Simulation summary

- Sn$_{6}$P$_{2}$Se$_{3}$S in C2/m, #12: r2SCAN+rVV10 sulfur electric field gradient (V$_{zz}$) -1.24 ×10²¹ V/m², EFG asymmetry parameter η at the S site 0.00, absolute value of eQV_zz/h at the sulfur nucleus 2.07 MHz, highest S NQR frequency 1.04 MHz
- K$_{2}$TcI$_{6}$ in P2$_{1}$/c, #14: r2SCAN+rVV10 I a-axis RMS displacement at 298 K 0.180 angstrom, square root of the b-axis mean-square displacement of I at 298 K 0.184 angstrom, rms thermal displacement of I atoms parallel to c at 298 K 0.179 angstrom
- KNi$_{2}$O$_{4}$ in P-1, #2: r2SCAN+U shifted to the HSE06 gap RI (long-wavelength limit) 2.35, ion-clamped dielectric constant 5.51, refractive index at a wavelength of 589 nm 2.59, long-wavelength refractive-index anisotropy 0.515, Δn at 589 nm 0.717, direct absorption edge (α = 1 μm⁻¹) 2.32 eV
- AsNO in I2$_{1}$2$_{1}$2$_{1}$, #24: HSE06+BSE E$_{b}$ (lowest direct exciton) 0.922 eV, lowest dipole-allowed exciton energy 3.744 eV, real part of the complex refractive index at 589 nm with excitonic effects 2.029
- CoMn$_{2}$N$_{2}$ in I4/mmm, #139: r2SCAN+SOC MAE/V 1.00 MJ/m³, magneto-crystalline anisotropy energy E$_{MCA}$ 0.10 meV per magnetic atom
- La$_{2}$Ag$_{2}$Ga in C2/m, #12: r2SCAN Fermi-level density of states 0.87 per eV per atom
- WC-type VN(10-10) slab: r2SCAN surface energy 3.50 J/m2
- orthorhombic LaScO3 in Pnma: r2SCAN wavenumber of the highest-lying longitudinal polar phonon 653 cm⁻¹